r²SCAN gives YbHg3 (No. 194) a wavelength of the dip in R(λ) of 650 nm and a R at the reflectance dip of 65 %.

r²SCAN predicts that BaLaAu2Sn2 (No. 164) has a wavelength of the dip in R(λ) of 400 nm and a R at the reflectance dip of 33 %.

r²SCAN gives HfZrFe2 (No. 225) a wavelength of the dip in R(λ) of 450 nm and a R at the reflectance dip of 50 %.

r²SCAN gives Sr2IrZn3Sn4 (No. 115) a wavelength of the dip in R(λ) of 390 nm and a R at the reflectance dip of 46 %.

r²SCAN predicts that Sr3PdAl3Si2 (No. 189) has a wavelength of the dip in R(λ) of 440 nm and a R at the reflectance dip of 46 %.

r²SCAN gives UCo2 (No. 227) a wavelength of the dip in R(λ) of 550 nm and a R at the reflectance dip of 61 %.

r²SCAN predicts that Mg3Zr2 (R-3m) has a wavelength of the dip in R(λ) of 460 nm and a R at the reflectance dip of 64 %.

r2SCAN+rVV10 predicts that La3YP4 (Cmmm) has a wavelength of the dip in R(λ) of 490 nm and a R at the reflectance dip of 30 %.

r²SCAN gives Ca2MgPd3As4 (No. 115) a wavelength of the dip in R(λ) of 480 nm and a R at the reflectance dip of 28 %.

r²SCAN predicts that MoInSn (No. 70) has a wavelength of the dip in R(λ) of 540 nm and a R at the reflectance dip of 46 %.

r2SCAN+rVV10 predicts that Y4PTe2S (P2/m) has a wavelength of the dip in R(λ) of 420 nm and a R at the reflectance dip of 23 %.

r²SCAN predicts that YPd8Cu4 (No. 139) has a wavelength of the dip in R(λ) of 400 nm and a R at the reflectance dip of 54 %.

r²SCAN gives Y3Cu4Si4 (No. 71) a wavelength of the dip in R(λ) of 550 nm and a R at the reflectance dip of 45 %.

r²SCAN gives BaMg2InSn (No. 129) a wavelength of the dip in R(λ) of 690 nm and a R at the reflectance dip of 40 %.

r²SCAN gives ScAg3In (Cmcm) a wavelength of the dip in R(λ) of 450 nm and a R at the reflectance dip of 48 %.

r²SCAN predicts that Sc4RuInGa2 (No. 166) has a wavelength of the dip in R(λ) of 600 nm and a R at the reflectance dip of 46 %.

r²SCAN predicts that Mg4AgIn3 (P4/mmm) has a wavelength of the dip in R(λ) of 440 nm and a R at the reflectance dip of 77 %.

r²SCAN predicts that Sr2Mg4Zn3Al (No. 115) has a wavelength of the dip in R(λ) of 480 nm and a R at the reflectance dip of 54 %.

r²SCAN predicts that Sr2GaSi3 (No. 69) has a wavelength of the dip in R(λ) of 600 nm and a R at the reflectance dip of 24 %.

r²SCAN gives TiBe (No. 221) a wavelength of the dip in R(λ) of 700 nm and a R at the reflectance dip of 52 %.

r²SCAN predicts that YRhP (I41md) has a wavelength of the dip in R(λ) of 610 nm and a R at the reflectance dip of 50 %.

r²SCAN gives Mg3Ga (No. 194) a wavelength of the dip in R(λ) of 650 nm and a R at the reflectance dip of 76 %.

r²SCAN predicts that W5Sb4 (No. 87) has a wavelength of the dip in R(λ) of 490 nm and a R at the reflectance dip of 42 %.

r²SCAN predicts that Y8As3Se5 (No. 166) has a wavelength of the dip in R(λ) of 600 nm and a R at the reflectance dip of 5 %.